When Mg4Te3S in Pmm2 is calculated with DFT-HSE06, the total spin moment is 0.00 μB per formula unit.
We ran r²SCAN+U on FePdF5 in P-1 and found that its total spin moment is 3.00 μB per formula unit.
We ran r²SCAN+rVV10 on cubic Cs2BaHgCl6 in Fm-3m, #225 and found that its total spin moment is 0.00 μB per formula unit.
When orthorhombic MnBeB in Pnma, #62 is calculated with DFT-r2SCAN, the total spin moment is 0.00 μB per formula unit.
When tetragonal Fe2PtAgNi4 in P4/mmm, #123 is calculated with DFT-PBEsol (remark: another spin order may be lower), the total spin moment is 8.88 μB per formula unit.
We ran DFT-r2SCAN on trigonal ScMnCo3Si in P3m1, #156 and found that its total spin moment is 5.00 μB per formula unit.
When orthorhombic GdPtSi2 in Immm, #71 is calculated with PBE+U, the total spin moment is 0.02 μB per formula unit.
When Zr2Ni2InSb in I-42d is calculated with DFT-PBE, the total spin moment is 0.00 μB per formula unit.
When tetragonal TbCu2Ge2 in I4/mmm, #139 is calculated with DFT-r2SCAN (remark: 4f moments left out), the total spin moment is 0.00 μB per formula unit.
When K2PaUTe4 in P2/m is calculated with r²SCAN+rVV10, the total spin moment is 0.00 μB per formula unit.
We ran DFT-r2SCAN on monoclinic Cu2MnF6 in P21/c, #14 and found that its total spin moment is 3.00 μB per formula unit.
When monoclinic EuB2O4 in C2/c, #15 is calculated with DFT-r2SCAN (remark: the magnetic order is undecided), the total spin moment is 7.0 μB per formula unit.
We ran DFT-r2SCAN on rhombohedral MnCr2SnSe6 in R3, #146 (remark: another spin order may be lower) and found that its total spin moment is 11.0 μB per formula unit.
We ran r²SCAN+D4 on triclinic NbSI2 in P1, #1 and found that its total spin moment is 0.00 μB per formula unit.
When orthorhombic Y2Ni2In in Cmmm, #65 is calculated with DFT-PBE, the total spin moment is 0.00 μB per formula unit.
When orthorhombic NbMnP in Pnma, #62 is calculated with DFT-r2SCAN, the total spin moment is 0.00 μB per formula unit.
When orthorhombic Ra2Ba2O(O2)3 in Pmma, #51 is calculated with r²SCANh, the total spin moment is 0.00 μB per formula unit.
When Hf2VS4Te2 in Cm is calculated with MS1 (remark: another spin order may be lower), the total spin moment is 1.53 μB per formula unit.
We ran PBEsol+U on trigonal BaAl2Mn2O8 in P-3, #147 (remark: another spin order may be lower) and found that its total spin moment is 6.00 μB per formula unit.
We ran DFT-r2SCAN on trigonal TiNbNi2 in P3m1, #156 (remark: the magnetic order is undecided) and found that its total spin moment is 1.55 μB per formula unit.
We ran HSEsol on orthorhombic SrCaFe4Ge4 in Cmmm, #65 (remark: another spin order may be lower) and found that its total spin moment is 11.23 μB per formula unit.
We ran DFT-HSE06 on orthorhombic NaCaInSb2 in Cmc21, #36 and found that its total spin moment is 0.00 μB per formula unit.
We ran rVV10 on WMo2VSe8 in P-6m2 (remark: another spin order may be lower) and found that its total spin moment is 0.85 μB per formula unit.
When cubic PdSnSe in P213, #198 is calculated with r²SCAN+rVV10, the total spin moment is 0.00 μB per formula unit.
When monoclinic Ti2V2C3 in C2/m, #12 is calculated with r²SCAN+rVV10, the total spin moment is 0.00 μB per formula unit.
When monoclinic MgV3O9 in C2/c, #15 is calculated with r²SCAN+U, the total spin moment is 1.00 μB per formula unit.
We ran r²SCAN+rVV10 on Cu3TaTe2Se2 in F-43m and found that its total spin moment is 0.00 μB per formula unit.
We ran WC on tetragonal TaMn2Ga in P4/mmm, #123 and found that its total spin moment is 2.11 μB per formula unit.
We ran r²SCAN+U on monoclinic Ra2BaCoO4(O2) in C2/c, #15 and found that its total spin moment is 0.00 μB per formula unit.
When monoclinic Sr3RuO6 in P21/c, #14 is calculated with DFT-r2SCAN, the total spin moment is 2.0 μB per formula unit.
We ran DFT-r2SCAN on Ti4Au2SiC2 in R3m and found that its total spin moment is 0.00 μB per formula unit.
We ran DFT-r2SCAN on tetragonal HfZr2Pt9 in P4/mmm, #123 and found that its total spin moment is 0.00 μB per formula unit.